With PET-MAD-S 1.6 (machine-learned potential), we obtain for tetragonal NbVAl2 (space group I4/mmm) (remark: without LO-TO splitting) a top zone-centre optical mode of 353 cm-1.